r2SCAN gives TaCu₂Au₃ (space group P4/mmm, tetragonal) a nearest-neighbour bond length d(Cu–Au) of 2.67 angstrom and a nearest-neighbour bond length d(Ta–Au) of 2.87 angstrom.
r2SCAN+rVV10 predicts that GaN (110) [F-43m] covered by Pt₆Si₅ (001) [P2₁/m] has a shortest interfacial contact distance of 1.79 angstrom and an interface dipole of 0.80 eV.
r2SCAN+rVV10 gives PtNi₂Zn (space group I-4m2, tetragonal) a magnetic moment of 0.38 μ_B/atom.
r2SCAN+U predicts that usovite-type Ba₂CaCoFe₂F₁₄ has a volume of 13.6 Å³ per atom.
r2SCAN gives LaAuGa₄ (space group P2₁/m, monoclinic) a nearest-neighbour bond length d(Au–Ga) of 2.53 angstrom, a Ga–Ga nearest-neighbor distance of 2.72 angstrom and a nearest-neighbour bond length d(La–Ga) of 2.92 angstrom.
HSE06 + SOC predicts that In₀.₂₅Al₀.₇₅N/Al₀.₂₅Ga₀.₇₅N, (10−10) orientation, at the in-plane lattice constant of GaN has a calculated band gap Eg of the first layer of 3.597 eV and a calculated band gap Eg of the second layer of 3.620 eV.
r2SCAN predicts that NdCo5P3 (space group Pnma) has a ΔEf of -0.71 eV per atom.
r2SCAN + SOC gives CrPd4Pt3 (space group Immm) an orbital magnetic moment of chromium with spins along c of 0.103 μB.
r2SCAN+U gives TlMgUCl₆ (space group P-31c, trigonal) a 3p orbital population per Cl atom (occupied states) of 5.5 and a VBM-referenced center of mass of the occupied Cl 3p partial DOS of -4.11 eV.
r2SCAN gives ScZrPb (space group P4/nmm, tetragonal) a magnetic moment of 0.00 μ_B/atom.
r2SCAN predicts that Sr₂AgAu₃Al₄ (space group P-4m2, tetragonal) has a volume of 21.3 Å³ per atom.
r2SCAN+rVV10 gives CuAlS₂ (110) [I-42d] with a GaP (110) [F-43m] overlayer (remark: not checked against measurements) a VBM of the film relative to the substrate of 0.12 eV and a CBM of the film relative to the substrate of -0.35 eV.
r2SCAN gives Cu₃TiS₄ (space group I-42m, tetragonal) (remark: metallic, and in good metals electrons carry most of the heat) a Pugh's ratio B/G of 5.76, a longitudinal sound velocity of 5.03 km/s, a transverse elastic wave velocity vt of 1.89 km/s, an average elastic wave velocity vm of 2.14 km/s, a Debye temperature TD of 242 K and a glass limit of κ_lat of 0.70 W/mK.
EV93 gives the (11-20) surface of BeZn₄S₃Te₂ (space group R3m, rhombohedral) (slab thickness = 5.9 Å) a conduction band minimum below the vacuum level of 3.13 eV.
r2SCAN+U predicts that Y₂MnCrO₆ (space group P2₁/c, monoclinic) (for T = 300 K) has an a-axis lattice thermal conductivity of 7.2 W/mK, a κph ∥ b of 7.8 W/mK and a κL along c of 7.5 W/mK.
r2SCAN predicts that the S_O–V_O pair in monoclinic hafnium(IV) oxide (space group P2₁/c, monoclinic) (remark: S_O–v_O(+8) is lower with its parts further apart; S_O–v_O(+8) has rearranged away from the named sites; S_O–v_O(+8) may not be converged; the host may rearrange around S_O–v_O(+8); a level of S_O–v_O may be missing) has a metastable (8+/7+) CTL above the VBM of 0.39 eV.
In the lab, BeO (bromellite, P63mc) shows a refractive index of 1.728 (single crystal, birefringent). In the lab, BeO (wurtzite, P63mc) shows an exciton binding energy of 175 meV. HSE06+BSE gives BeO (space group P42/mnm) a binding energy of the lowest Q = 0 exciton of 0.745 eV and a RI at 589 nm (incl. excitons) of 1.753.
r2SCAN+U+rVV10 predicts that Ca3MnCl8 (space group R-3m) has a principal EFG component Vzz at the Ca site of 1.71 ×10²¹ V/m², an EFG asymmetry parameter η at the Ca site of 0.04, a modulus of the calcium nuclear quadrupole coupling e²Qq/h of 1.68 MHz, a highest-frequency Ca NQR line of 0.361 MHz, a principal EFG component Vzz at the Mn site of 1.20 ×10²¹ V/m² and an EFG asymmetry parameter η at the Mn site of 0.00.
PBEsol gives HfNb₂ (space group P-6m2, hexagonal) (remark: without LO-TO splitting) an ω_max(Γ) of 194 cm⁻¹.
r2SCAN predicts that Ba₂YF₈ (space group C2/m, monoclinic) has a Curie point Tc of 31 K, a mean-field estimate of the ordering temperature of 40 K, a paramagnetic Curie–Weiss temperature of 40 K and a width of the magnon spectrum of 65 meV.
HSEsol gives CdLaCuAsP (space group Cm, monoclinic) (keeping the MgLaCuAsP lattice) a calculated minimum direct energy gap of 1.478 eV.
r2SCAN+U predicts that Rb₃Y₃NpO₈ (space group R-3m, rhombohedral) has an energy above the ground-state hull of 25 meV atom⁻¹ and a density ρ of 5.32 g/cc.
r2SCAN predicts that Y₂Ru₃Al (space group P6₃/mmc, hexagonal) has a Drude plasma frequency of 3.55 eV, a square root of the mean-square Fermi velocity of 3.80 ×10⁵ m/s, an electrical resistivity times electron MFP of 15.4 ×10⁻¹⁶ Ω m², a lowest plasma frequency ωp of 3.12 eV, a max. plasma freq. of 3.75 eV and a best-axis ρλ of 13.9 ×10⁻¹⁶ Ω m².
HSE06 predicts that the (010) surface of RuPtO₄ (space group P2₁/c, monoclinic) (slab thickness = 6.7 Å) has a near-Fermi-level density of states (DOS, window half-width ≈ 0.2 eV) of 0.309 states/eV per atom.
r2SCAN gives YNiAl6 (space group P4/mmm) a ΔEf of -0.41 eV per atom.
r2SCAN with HSE06 band edges predicts that an Al_Ti center in Ruddlesden–Popper Sr₃Ti₂O₇ (space group I4/mmm, tetragonal) has a (+/0) CTL below the CBM of 2.89 eV, a (0/−) CTL above the VBM of 0.71 eV and a (0/−) CTL below the CBM of 2.72 eV.
HSE06 with independent particles, at long wavelengths gives Ti₃SnO₇ (space group P2₁/m, monoclinic) (wavelength: 193) a HSE06 independent-particle refractive index in the long-wavelength limit of 2.29 and a static birefringence Δn (HSE06, IPA) of 0.076.
r2SCAN gives Y2AgIn (space group P4/mmm) a density of states at the Fermi energy of 0.63 per eV per atom.
HSE06 gives Sb on Sn's site in MgGa2SnAs4 (space group I-42m) a (+/0) CTL above the VBM of 1.17 eV and a (+/0) CTL below the CBM of 0.00 eV.
r2SCAN+rVV10 gives Sr₃Te₂Se (space group Immm, orthorhombic) a Se rms displacement from equilibrium along a, ⟨u_a²⟩^(1/2), at 298 K of 0.099 angstrom, an rms displacement of Se along the b axis at 298 K of 0.112 angstrom and an rms displacement of Se along c at 298 K of 0.102 angstrom.
r2SCAN+rVV10 gives ZnF₂ (100) [P4₂/mnm] covered by RhSi (100) [P2₁3] (remark: this method failed a lab check: work of separation) an ideal work of separation (W_sep) of 0.83 J m⁻².
r2SCAN gives CeY₂N₃ (space group P-3m1, trigonal) an ε2 at 0.5 eV excluding the intraband (Drude) term of 18, an ε2 at 0.75 eV excluding the intraband (Drude) term of 8.7, an ε2 at 1 eV excluding the intraband (Drude) term of 3.6, an ε2 at 1.25 eV excluding the intraband (Drude) term of 3.5, an ε2 at 1.5 eV excluding the intraband (Drude) term of 2.2 and an ε2 at 2 eV excluding the intraband (Drude) term of 3.6.